We ran r2SCAN meta-GGA on SmBiV2O8 (I-4m2) and found that its unit cell volume is 1021 Å³, its number of formula units Z is 6 and its volume per atom is 14.18 Å³. When Ag1 Cl3 F1 Rb2 (Immm, orthorhombic) is calculated with r2SCAN+rVV10, the unit cell volume (Z = 2) is 362.0 Å³. When Al1 O2 Pt3 (P3̄m1, trigonal) is calculated with r2SCAN meta-GGA, the unit cell volume (Z = 1) is 72.30 Å³ and the volume per atom is 12.05 Å³. When Cd4 Mn1 Se4 Te1 (I4̄, tetragonal) is calculated with r2SCAN+rVV10, the unit cell volume is 575.2 Å³ and the number of atoms in the cell is 20.